DFT results

When rhombohedral As₃Ba₈Cl₄Rh in R3̄m is calculated with r2SCAN+rVV10, the VB1–VB2 splitting is 0.00 eV.
When Lu2O2(O2) in C2/m is calculated with DFT (r2SCAN), the VB1–VB2 splitting is 0.02 eV.
When rhombohedral ClGaP in R3̄m is calculated with r2SCAN+rVV10, the VB1–VB2 splitting is 0.00 eV.
When C9H6N6 in P-1 is calculated with r2SCAN+rVV10, the VB1–VB2 splitting is 0.17 eV.
We ran r2SCAN+rVV10 on monoclinic AsBrCs₄ in C2/c and found that its VB1–VB2 splitting is 0.00 eV.
We ran r2SCAN+rVV10 on monoclinic strontium yttrium uranium phosphide (Sr₃Y₂UP₆) in C2/m and found that its VB1–VB2 splitting is 0.01 eV.
We ran r2SCAN+rVV10 on monoclinic TiC₂N₆H₁₂F₆ in C2/m and found that its VB1–VB2 splitting is 0.16 eV.
When orthorhombic bismuth orthophosphate in Pmn2₁ is calculated with DFT (r2SCAN), the VB1–VB2 splitting is 0.00 eV.
When orthorhombic Ag₂CsPSe₄ in I222 is calculated with r2SCAN+rVV10, the VB1–VB2 splitting is 0.85 eV.
We ran DFT (r2SCAN) on K3TmNb2O8 in P-3m1 and found that its VB1–VB2 splitting is 0.00 eV.
We ran r2SCAN+rVV10 on C10H10F2O6 in P-1 and found that its VB1–VB2 splitting is 0.06 eV.
We ran r2SCAN+rVV10 on monoclinic ISe₄Tc₃ in P2₁/c and found that its VB1–VB2 splitting is 0.00 eV.
We ran DFT (r2SCAN) on triclinic CdO₁₁P₄ in P1̄ and found that its VB1–VB2 splitting is 0.01 eV.
We ran r2SCAN+rVV10 on rhombohedral Br₂FPm in R3m and found that its VB1–VB2 splitting is 0.14 eV.
When triclinic GeO₃RbTl in P1̄ is calculated with DFT (r2SCAN), the VB1–VB2 splitting is 0.26 eV.
We ran r2SCAN+rVV10 on trigonal BrHIPr in P3̄m1 and found that its VB1–VB2 splitting is 0.10 eV.
We ran DFT (r2SCAN) on orthorhombic iron silicide (Fe₂Si₃) in Pbcn and found that its VB1–VB2 splitting is 0.25 eV.
When trigonal zinc fluosilicate in P3̄1c is calculated with DFT (r2SCAN), the VB1–VB2 splitting is 0.01 eV.
We ran DFT (r2SCAN) on orthorhombic AsKMoO₆ in Pnma and found that its VB1–VB2 splitting is 0.00 eV.
We ran DFT (r2SCAN) on Li2HPO4 in Pmn21 and found that its VB1–VB2 splitting is 0.19 eV.
We ran DFT (r2SCAN) on K4(H2P2O7)2·H2O in C2/c and found that its VB1–VB2 splitting is 0.00 eV.
When cubic Ba₂O₆SeSr in Fm3̄m is calculated with DFT (r2SCAN), the VB1–VB2 splitting is 0.00 eV.
When orthorhombic copper zinc oxide (Cu₂ZnO₄) in Pbcm is calculated with DFT (r2SCAN), the VB1–VB2 splitting is 0.00 eV.
When orthorhombic francium rubidium fluoride (FrRb₂F₃) in Immm is calculated with DFT (r2SCAN), the VB1–VB2 splitting is 0.15 eV.